compound, symmetry, system, functional, remark, result
CaCr4P4O16, P1, -, r2SCAN+U, -, electron effective mass m* 4.80 m_e
Al5InP6, C222, under biaxial strain of -2.25% in the (001) plane, GFN1-xTB (tight binding), -, ΔE vs. the undeformed cell 7.066 meV/atom; mean in-plane stress σ∥ (positive = tensile) -2.321 GPa
YCuOS, P21, -, HSE, -, calculated band gap 2.99 eV
Fe16MnTi7Si8, I4mm, (100) surface plane, r²SCAN, -, specific surface energy 2.57 J/m^2
SnGaEu, P6_3/mmc, -, r²SCAN, -, incompressibility 46 GPa
Nb7TaLi8O24, R3, "H(i), at the allowed chemical potentials that minimize its formation energy", r2SCAN with HSE06 band edges, -, defect formation energy at mid-gap -0.05 eV
Bi2O2BrI, P4mm, -, MS1, -, electron effective mass m* 0.38 m_e
Au2V, Immm, -, r²SCAN, without LO-TO splitting, ω_max(Γ) 198 cm⁻¹
AgLiAl2O4, P-6m2, -, RPA@r2SCAN, -, formation enthalpy -2.52 eV atom⁻¹
Na2ZnPO5H, P2_1/c, -, r²SCAN, -, average Na vibrational frequency ωav 189 cm⁻¹; average Zn vibrational frequency ωav 186 cm⁻¹; average H vibrational frequency ωav 1711 cm⁻¹; average P vibrational frequency ωav 634 cm⁻¹; average O vibrational frequency ωav 477 cm⁻¹
La4NiSb5, P21/c, -, r2SCAN+rVV10, -, calculated band gap 0.00 eV
Ag8GeS6, Pmn21, -, r²SCAN, -, germanium electric field gradient (Vzz) 1.55 ×10²¹ V/m²; EFG asymmetry parameter η at the Ge site 0.31; modulus of the germanium nuclear quadrupole coupling e²Qq/h 7.34 MHz; highest zero-field quadrupole resonance frequency of the Ge nuclei 1.21 MHz
Be2GeSiAs4, I-4, Vac(Ge), r2SCAN with HSE06 band edges, -, number of unpaired electrons in the +1 charge state 1; number of unpaired electrons in the 0 charge state 0.00
ZnCdMg2S4, I-42m, H(i), r2SCAN with HSE06 band edges, -, (1+/1-) defect level above the top of the valence band 2.31 eV; (1+/1-) defect level below the bottom of the conduction band 1.15 eV
HfAuCu4, F-43m, at 4 GPa, r2SCAN+SOC, -, mean density of states in a window of roughly ±0.2 eV centred on EF 0.500 states/eV per atom
PtGe2 (110) (Pnnm) deposited on LaCuOSe (100) (P4/nmm), -, -, r2SCAN+rVV10, this method failed a lab check: work of separation, work of separation 0.968 J/m^2